When CrHfN2 in P-3m1 is calculated with DFT-r2SCAN (remark: another spin order may be lower), the total spin moment per formula unit is 2.49 μB.
When Cd(OH)2·H2O in P2_1/m is calculated with r2SCAN+rVV10, the total magnetic moment is 0.00 μB/formula unit.
We ran AM05+SOC on NiB2SiO6 in R-3 and found that its magnetic moment per formula unit is 1.99 μB.
We ran DFT-r2SCAN on Al9Mn2Sr in P6/mmm and found that its magnetic moment is 3.65 μB/formula unit.
We ran r2SCAN+U on V7RuSr16O32 in P4/mmm and found that its magnetic moment is 1.00 μB/formula unit.
When La5Sn3 in P63/mcm is calculated with DFT-r2SCAN, the net magnetic moment per formula unit is 2.90 μB.
We ran r2SCAN+U on VRbF4 in P4/mmm and found that its net magnetic moment is 0.00 μB/formula unit.
We ran DFT-HSE06 on ZrMg6O8 in Fm-3m and found that its magnetic moment per formula unit is 0.00 μB.
We ran DFT-PBE on Ta2HfMnO6 in P1 and found that its net magnetic moment is 3.02 μB per formula unit.
When InZn3 in Cmcm is calculated with r2SCAN+rVV10, the net magnetic moment is 0.00 μB per formula unit.
We ran DFT-r2SCAN on CaMg2Au4 in I4/mmm and found that its total spin moment is 0.00 μB/formula unit.
When BaPbCl2F2 in P4mm is calculated with DFT-HSE06, the total spin moment per formula unit is 0.00 μB.
When ZnLa6Si2 in P-62m is calculated with DFT-r2SCAN, the magnetic moment per formula unit is 0.00 μB.
We ran r2SCAN+rVV10 on Bi2SrO4 in Pnma and found that its total magnetic moment is 0.00 μB/formula unit.
When NiFe in Cmmm is calculated with DFT-PBE (remark: another spin order may be lower), the magnetic moment is 3.28 μB/formula unit.
We ran DFT-r2SCAN on FeRuBi2O6 in R3 (remark: another spin order may be lower) and found that its net magnetic moment per formula unit is 4.80 μB.